DFT results

Crystal  Symmetry  Functional  Remark  Result
SnGeO4  Cmmm  DFT (PBE)  -  cell volume 137.8 Å³; number of formula units Z 2; volume per atom 11.49 Å³
Sc3IrRhGe  I4/mmm  DFT (PBEsol)  -  cell volume (Z = 4) 407.6 Å³
Zn3P2  Pn-3m  DFT (PBEsol)  -  cell volume 177.4 Å³; number of atoms in the cell 10
CsYMnTe3  Cmcm  r2SCAN+rVV10  -  cell volume 866.9 Å³; number of atoms in the cell 24; volume per atom 36.12 Å³
NaCuMnSe2  P3m1  r2SCAN meta-GGA  -  cell volume 103.8 Å³; number of formula units Z 1
MgMnRh4Al2  P4/mmm  r2SCAN meta-GGA  -  cell volume 109.2 Å³; number of atoms in the cell 8; volume per atom 13.65 Å³
InBiOTe  P4/nmm  SevenNet-l3i5 (machine-learned potential)  -  cell volume 196.3 Å³; number of atoms in the cell 8
ordered GaTa0.5Nb0.5O4  P2  mBEEF  -  cell volume 127.9 Å³; number of atoms in the cell 12
CoRhBi2  Pmm2  vdW-DF-cx  -  cell volume 89.12 Å³; number of atoms in the cell 4
LiNiPO4  Pnma  MS2  -  cell volume (Z = 4) 271.6 Å³; volume per atom 9.700 Å³
Ti6MoFe  Pm-3  MACE-MPA-0 (machine-learned potential)  -  cell volume (8 atoms) 123.3 Å³
CuNb2CS2  P3m1  DFT (PBEsol)  -  cell volume 85.56 Å³; number of formula units Z 1
Ag2CdSiS3Te  P1  r2SCAN meta-GGA  -  cell volume 194.9 Å³; number of formula units Z 1; volume per atom 24.36 Å³
Na2TlPO4  I-42m  r2SCAN meta-GGA  -  cell volume 230.3 Å³; number of formula units Z 2
IrCo2NiGa4  R-3m  GAM  -  cell volume (hexagonal axes, 24 atoms) 305.5 Å³; volume per atom 12.73 Å³
Co3Ge2  R-3m  DFT (PBEsol)  -  cell volume (hexagonal axes) 371.8 Å³; number of atoms in the cell 30
B2 GdRh  -  DFT (PBE)  -  cell volume (2 atoms) 41.52 Å³; volume per atom 20.76 Å³
Rh2CuSi  P4/mmm  r2SCAN meta-GGA  -  cell volume 50.40 Å³; number of atoms in the cell 4; volume per atom 12.60 Å³
LaThRu2As2O2  P4mm  r2SCAN meta-GGA  -  cell volume (8 atoms) 139.6 Å³
CaLa2Ni2  Cmmm  DFT (PBEsol)  -  cell volume (10 atoms) 254.0 Å³
ordered In0.5Ga0.5Se0.875Te0.125  P3m1  rev-vdW-DF2  -  cell volume (16 atoms) 449.1 Å³; volume per atom 28.07 Å³
LaPd2  Fd-3m  r2SCAN meta-GGA  doubtful: two programs disagree under PBEsol  cell volume (24 atoms) 480.7 Å³
YPt7Si6  R-3m  r2SCAN meta-GGA  -  cell volume (hexagonal axes) 743.0 Å³; number of atoms in the cell 42
Ti2Ge  I4/mcm  r2SCAN meta-GGA  -  cell volume (Z = 4) 193.7 Å³; volume per atom 16.15 Å³
MgIn3O  Pm-3m  TM  -  cell volume (Z = 1) 108.0 Å³; volume per atom 21.60 Å³
Pb4SiC3  P-6m2  rev-vdW-DF2  -  cell volume 182.1 Å³; number of atoms in the cell 8
Ti3SnN  Cmcm  HISS  -  cell volume 291.1 Å³; number of formula units Z 4; volume per atom 14.56 Å³
Cs2CaICl3  Immm  r2SCAN meta-GGA  -  cell volume (14 atoms) 578.6 Å³
TaNb2Si2  P4/mbm  PET-OMat-S (machine-learned potential)  -  cell volume (10 atoms) 160.1 Å³
CaMgSi  P4/nmm  r2SCAN meta-GGA  -  cell volume 139.8 Å³; number of atoms in the cell 6
HfTi2O6  Cm  DFT (PBEsol)  -  cell volume (18 atoms) 209.6 Å³
LiSrAs  P6_3/mmc  r2SCAN+rVV10  -  cell volume (6 atoms) 140.8 Å³